Computed values

* ScGaHfO5 (space group C2/m): r2SCAN meta-GGA cell volume V 448.0 Å³, number of atoms in the cell 32
* Mo₄Au₃O₁₂ (space group Im3̄): DFT (PBEsol) cell volume V 444.6 Å³, number of atoms in the cell 38
* inverse Heusler Mn₂RuSi: r2SCAN meta-GGA cell volume V (16 atoms) 195.0 Å³
* Fe₅Ge₂ (space group R3̄m): r2SCAN meta-GGA cell volume V (hexagonal axes, 42 atoms) 508.6 Å³
* CsRbSr2Cl6 (space group Cmmm): HSE06 hybrid DFT cell volume V (20 atoms) 706.2 Å³, volume per atom 35.31 Å³
* CoTeSe (space group P2₁3): r2SCAN meta-GGA cell volume V 231.5 Å³, number of formula units Z 4
* PbSiGe₂ (space group R3m): DFT (PBE) cell volume V (hexagonal axes, Z = 3) 326.7 Å³
* RaSr₄O₅ (space group C2/m): PET-MAD-S 1.6 (machine-learned potential) cell volume V (Z = 2) 369.6 Å³
* wurtzite AlAs (space group P6₃mc): GFN1-xTB (tight binding) cell volume V (Z = 2) 86.76 Å³
* In₈Se (space group I4/mmm): r2SCAN meta-GGA cell volume V 476.8 Å³, number of atoms in the cell 18
* U₄Ru₇Ge₆ (space group Im3̄m): r2SCAN meta-GGA cell volume V (34 atoms) 579.7 Å³
* LiMgCuGe (space group F4̄3m): DFT (PBE) cell volume V 243.7 Å³, number of atoms in the cell 16